r²SCAN run on Ca₈GaAl₂ intermetallic (C2/m) finished: elastic modulus c44 = 27.8 GPa, elastic modulus c55 = 12.8 GPa, elastic modulus c66 = 24.7 GPa, elastic modulus c15 = -6.1 GPa, elastic modulus c25 = 1.4 GPa, elastic modulus c35 = 1.0 GPa
r²SCAN run on Sr₃Fe₃N₅ (strontium iron nitride) (P1̄) finished: elastic modulus c24 = 0.4 GPa, elastic modulus c25 = 3.7 GPa, elastic modulus c26 = 19.0 GPa, elastic modulus c34 = 5.8 GPa, elastic modulus c35 = -24.2 GPa, elastic modulus c36 = -3.9 GPa
r²SCAN run on KAuO2 (Cmcm) finished: elastic modulus c11 = 20.0 GPa, elastic modulus c12 = 23.0 GPa, elastic modulus c13 = 16.3 GPa, elastic modulus c22 = 87.9 GPa, elastic modulus c23 = 39.7 GPa, elastic modulus c33 = 204 GPa
r²SCAN run on Rb₂YNpO₆ (rubidium yttrium neptunium oxide) (Fm3̄m) finished: elastic modulus c11 = 230 GPa, elastic modulus c12 = 54.2 GPa, elastic modulus c44 = 52.3 GPa